compound	symmetry	case	method	remark	result	lab value
BiIn₂IrO₈	#65	-	r2SCAN shifted to the HSE06 gap	-	refractive index at 589 nm (along a) 3.11; refractive index at 589 nm (along b) 2.43; refractive index at 589 nm (along c) 3.32	-
AuCuO₄Zn	#74	-	r²SCAN	-	bulk over shear modulus 3.29; longitudinal sound speed 4.08 km/s; transverse sound speed 1.89 km/s; mean sound speed 2.13 km/s; Debye temperature 271 K; minimum lattice thermal conductivity 0.80 W/(m K)	-
CaPS₃	-	neutral V_P in a sheet, 40-atom cell	r2SCAN+D3(BJ)-ATM	doubtful	electron affinity 3.8 eV	-
ordered Mg₀.₅Zn₀.₅S	#122	-	r²SCAN	-	electron Frohlich coupling 0.729; electron polaron binding 35 meV; electron polaron mass 0.28 m_e; hole Frohlich coupling 1.61; hole polaron binding 77 meV; hole polaron mass 1.7 m_e	-
Ca12MgCu6	Im-3	-	r²SCAN	-	unscreened plasma energy of free electrons 2.67 eV; lowest plasmon 9.73 eV; plasmonic quality −ε1/ε2 at 633 nm 1.3; sunlight absorbed by an opaque piece 28 %; daylight through a 10 nm film 52 %; mean interband ε2 from 800 to 2500 nm 35	-
Mg₃OSn	#221	-	vdW-DF2	without LO-TO splitting	highest zone-center phonon 277 cm-1	-
Sc12GaAl3	P4/mmm	-	r²SCAN	-	electrons per atom (filled shells, Sc 3d) 1.9; band centre from the Fermi level (filled shells, Sc 3d) -1.10 eV; electrons per atom (filled shells, Ga 4s) 1.3; band centre from the Fermi level (filled shells, Ga 4s) -6.37 eV; electrons per atom (filled shells, Ga 4p) 2.9; band centre from the Fermi level (filled shells, Ga 4p) -1.89 eV	-
Pt9Sn2Bi	P4/mmm	neutral Sn-on-Pt antisite (site 3 of 4), 24-atom cell	HSEsol	-	density of states within about 0.4 eV of the Fermi level 0.480 states/eV per atom	-
scheelite-type GeO₄U	-	-	r2SCAN+U	-	isochoric specific heat at 298 K 0.303 J/(g K)	-
GeO₆Se₂	#205	Sb_Ge	r2SCAN with HSE06 band edges	further charges may be stable	emission width at 300 K (hole capture at charge -1) 0.70 eV	-
Fe₄Hf₃Ta	#123	-	r²SCAN	-	density of states within about 0.2 eV of the Fermi level 0.460 states/eV per atom; spin polarisation near the Fermi level 56.22 %; largest spin moment on one atom 1.227 μB; orbital moment of the most magnetic element 0.012 μB	-
In₀.₅₆₂₅Ga₀.₄₃₇₅As/In₀.₇₅Al₀.₂₅As₀.₆₈₇₅P₀.₃₁₂₅ interface (substrate: InAs(001))	-	-	HSE06 with spin–orbit coupling	-	electron barrier from the first layer into the second 0.388 eV; hole barrier from the first layer into the second 0.264 eV; calculated first layer's gap 0.208 eV; calculated second layer's gap 0.860 eV	-
In2Si2O7	C2/m	In vacancy, in the growth that favours it most	r2SCAN with HSE06 band edges	-	formation energy with Fermi level at valence band top (charge +2) 5.04 eV; formation energy with Fermi level at valence band top (charge +1) 5.90 eV; formation energy with Fermi level at valence band top (charge 0) 7.39 eV; formation energy with Fermi level at valence band top (charge -2) 10.50 eV; formation energy with Fermi level at valence band top (charge -3) 13.61 eV	-
AgCrTiS4	Cm	-	r²SCAN	-	distance to the next valence band of its spin 0.04 eV	-
H₆IrKNaRb	#216	-	HSE06	-	lowest optical phonon at the zone centre (negative if imaginary) -293.1 cm⁻¹	-
Fe₄MgMo	#216	-	r²SCAN	-	elastic constant (C11) 232 GPa; elastic constant (C12) 90.9 GPa; elastic constant (C44) 105 GPa	-
Cr₆TiW₅	#71	-	r²SCAN	-	elastic constant (C44) 96.0 GPa; elastic constant (C55) 169 GPa; elastic constant (C66) 94.2 GPa	-
O₄SiZn₂-V	#74	-	r²SCAN	-	calculated band gap 3.0 eV	O4SiZn2 (willemite, R-3): band gap 5.4 eV
Al₂CMo₃	#213	(310) face	r²SCAN	-	surface energy 2.4 J/m2	-
Ga₃Ru₂Sr	#191	-	PET-MAD-S 1.6 (machine-learned potential)	-	lowest optical phonon at the zone centre (negative if imaginary) 101.9 cm⁻¹	-
2H-CuInO₂	#194	electrons	HSE06 with spin–orbit coupling	-	highest power factor over relaxation time (300 K) 2.8 ×10¹⁰ W/(m K² s); highest power factor over relaxation time (600 K) 8.4 ×10¹⁰ W/(m K² s); highest power factor over relaxation time (900 K) 15 ×10¹⁰ W/(m K² s)	-
Br₆NpPb	#12	-	HSE06	-	calculated band gap 2.3 eV	-
Au₃S₃Sb	#161	at 300 K	r²SCAN	-	lattice thermal conductivity (a) 0.91 W/(m K); lattice thermal conductivity (b) 0.91 W/(m K); lattice thermal conductivity (c) 1.3 W/(m K)	-
BrF₂K₃	#71	(100) face, 12.8 Å film	HSE12	-	calculated band gap 5.1 eV	-
FePdRh₂	#166	-	r²SCAN	-	interband ε2 (3 eV) 14; interband ε2 (5 eV) 5.3	-
La2CuScS5	Pnma	-	r²SCAN	-	quadrupole coupling size (Sc) 6.46 MHz; highest NQR line (Sc) 1.34 MHz	-
chalcopyrite As₂GeMg	-	V_As	r2SCAN with HSE06 band edges	-	zero phonon line (electron capture at charge 0) 0.95 eV; relaxation energy (electron capture at charge 0) 0.17 eV; mean phonon energy (electron capture at charge 0) 23 meV; lower bound on the Huang Rhys factor (electron capture at charge 0) 7.6; classical barrier to nonradiative capture (electron capture at charge 0) 0.87 eV; emission peak if radiative (electron capture at charge 0) 0.78 eV	-
CaCl₆Fr₂Sn	#225	-	r2SCAN+rVV10 shifted to the HSE06 gap	-	refractive index at long wavelengths 1.81; electronic permittivity 3.28; refractive index at 589 nm 1.86; Abbe number 25; onset of direct absorption at 1 per μm 4.48 eV; calculated onset above band gap 0.00 eV	-
Ba₂NiO₆U	#225	Bᵢ	r2SCAN+U	-	binding energy of one added B atom 1.33 eV; volume that one added B atom takes up 23.2 Å³; change of the cell's net moment with one B atom added 3 μB	-
Ba₂GeS₂Se₂	#11	-	r2SCAN+rVV10 shifted to the HSE06 gap	-	refractive index at 589 nm (along b) 2.35; refractive index at 589 nm (nearly perpendicular to the bc plane) 2.37; refractive index at 589 nm (at 5° from c) 2.48	-
Cu4O3	I41/amd	-	r²SCAN	-	mean linear thermal expansion at 300 K 4.7 ppm/K; mean linear thermal expansion from 300 to 1000 K 6.2 ppm/K; fully quasi harmonic thermal expansion at 300 K 4.8 ppm/K; mean Gruneisen parameter at 300 K 0.65; thermal pressure at 300 K 1.8 MPa/K; zero point swelling 0.69 % of volume	-
Mg6Rh5In	Immm	-	r²SCAN	-	field gradient Vzz (In) 9.70 ×10²¹ V/m²; field gradient's asymmetry (In) 0.58; quadrupole coupling size (In) 181 MHz; highest NQR line (In) 29.4 MHz	-